Simulation summary

At the DFT (PBEsol) level, lithium metatantalate in #12 shows a unit-cell volume of 478.9 Å³ and a number of formula units Z of 8.
According to DFT (r2SCAN), GeP3 in R-3m has a conventional cell volume (hexagonal axes, Z = 6) of 438.5 Å³.
According to DFT (r2SCAN), Li2Ni12P7 in P-6 has a cell volume V of 243.0 Å³, a number of atoms in the cell of 21 and a volume per atom of 11.57 Å³.
At the DFT (LDA) level, LiRhSe2 in #166 shows a unit cell volume (hexagonal axes, 12 atoms) of 211.4 Å³ and a volume per atom of 17.61 Å³.
According to rMS-RPBEl, BaMg2Se3 in #71 has a volume of the conventional unit cell (12 atoms) of 327.7 Å³.
At the DFT (r2SCAN) level, Mg2Pt in #140 shows a volume of the unit cell (12 atoms) of 225.1 Å³.
According to r²SCAN+U, Li4NiFeSc4O10 in #15 has a volume of the unit cell (Z = 4) of 789.6 Å³ and a volume per atom of 9.870 Å³.
At the DFT (r2SCAN) level, Mg(N3)2 in Pnnm shows a volume of the conventional unit cell of 192.4 Å³ and a number of formula units Z of 2.
According to DFT (r2SCAN), HgZnSSe in #8 has a cell volume V of 388.1 Å³, a number of atoms in the cell of 16 and a volume per atom of 24.25 Å³.
At the SG4 level, ScInSe2 in R3m shows a unit-cell volume (hexagonal axes, 12 atoms) of 288.0 Å³.
At the DFT (r2SCAN) level, CuHfVO5 in #2 shows a volume of the conventional unit cell (32 atoms) of 439.7 Å³ and a volume per atom of 13.74 Å³.
At the HSE03 level, MgSc4Ir2 in #166 shows a volume of the conventional unit cell (hexagonal axes) of 416.4 Å³ and a number of atoms in the cell of 21.
At the r²SCAN-L level, Ba2CaScSb2 in P-4m2 shows a volume of the unit cell (Z = 1) of 208.5 Å³ and a volume per atom of 34.75 Å³.
At the PET-OMat-S (machine-learned potential) level, covellite copper(II) sulphide in #194 shows a volume of the unit cell of 205.3 Å³ and a number of atoms in the cell of 12.
According to DFT (PBE), ZrTa4C5 in #87 has a cell volume V (20 atoms) of 230.2 Å³ and a volume per atom of 11.51 Å³.
At the hybrid DFT (HSE06) level, MoIrRh3Ni3 in P-4m2 shows a cell volume (Z = 1) of 101.5 Å³.
At the RPBE level, caesium-I shows a unit-cell volume (2 atoms) of 263.7 Å³.
At the r²SCAN+rVV10 level, Y4As3 in #166 shows a unit-cell volume (hexagonal axes) of 557.1 Å³ and a number of formula units Z of 3.
According to PBEsol+D3(BJ), RbAuS2 in #127 has a cell volume of 194.9 Å³ and a number of atoms in the cell of 8.
At the vdW-DF3-opt2 level, InGa2N2As in #44 shows a cell volume of 194.1 Å³ and a number of atoms in the cell of 12.
According to DFT (PBEsol), Ba6Pd2Zn in #162 has a conventional cell volume (Z = 1) of 399.3 Å³.
At the DFT (PBEsol) level, HgMg2Zn2SeTe4 in Cm shows a volume of the conventional unit cell of 1203 Å³ and a number of formula units Z of 4.
At the HSEsol level, Zn2CdGe3As6 in #5 shows a volume of the conventional unit cell of 549.5 Å³ and a number of atoms in the cell of 24.
At the DFT (r2SCAN) level, Ta3PdSi3 in #12 shows a volume of the conventional unit cell of 426.4 Å³ and a number of formula units Z of 4.
At the r²SCAN+rVV10 level, Na4Hg4TeSe3 in #8 shows a volume of the unit cell of 675.2 Å³ and a number of atoms in the cell of 24.
According to r²SCAN+rVV10, SnWS2Te2 in #156 has a volume of the unit cell (Z = 1) of 151.6 Å³ and a volume per atom of 25.26 Å³.
According to EAM (force field), FePt3Ni2 in P2/m has a volume of the conventional unit cell of 152.1 Å³, a number of formula units Z of 2 and a volume per atom of 12.67 Å³.
According to r²SCAN+rVV10, LuPdGa in #62 has a unit cell volume of 220.4 Å³ and a number of formula units Z of 4.
According to vdW-DF-C09, MgZn3Ge2O8 in #166 has a cell volume (hexagonal axes) of 438.5 Å³ and a number of formula units Z of 3.
According to DFT (r2SCAN), Zr2Cd in I4/mmm has a volume of the unit cell of 133.4 Å³ and a number of atoms in the cell of 6.
According to MACE-MPA-0 (machine-learned potential), gadolinium(II) oxide in #160 has a volume of the conventional unit cell (hexagonal axes, 6 atoms) of 115.9 Å³ and a volume per atom of 19.32 Å³.
According to PET-OMat-S (machine-learned potential), Cd6MgTe7 in #160 has a unit cell volume (hexagonal axes, Z = 3) of 1516 Å³.